First-principles data

We ran PET-OMat-S (machine-learned potential) on monoclinic Gd3Rb2TlS6 (C2/m) and found that its conventional cell volume is 669.9 Å³, its number of formula units Z is 2 and its volume per atom is 27.91 Å³.

We ran r2SCANh on monoclinic Sc31GaSe32S16 (C2/m) and found that its conventional cell volume is 3694 Å³ and its number of formula units Z is 2.

We ran DFT (r2SCAN) on LiAl3 (R-3m) and found that its conventional cell volume (hexagonal axes) is 194.9 Å³ and its number of formula units Z is 3.

We ran DFT (r2SCAN) on CrCo4Ga3 (P4/mmm) and found that its conventional cell volume is 92.80 Å³, its number of atoms in the cell is 8 and its volume per atom is 11.60 Å³.

When orthorhombic NaUTaO6 (Pnma) is calculated with r2SCANh, the conventional cell volume (36 atoms) is 614.5 Å³ and the volume per atom is 17.07 Å³.

When cubic Ga8BiAs7 (F-43m) is calculated with r2SCAN+rVV10, the conventional cell volume is 1506 Å³, the number of formula units Z is 4 and the volume per atom is 23.53 Å³.

When monoclinic PdPt4 (C2/m) is calculated with DFT (r2SCAN), the conventional cell volume (Z = 2) is 152.4 Å³.

When tetragonal SmRh2B2C (I4/mmm) is calculated with DFT (r2SCAN), the conventional cell volume (Z = 2) is 150.6 Å³.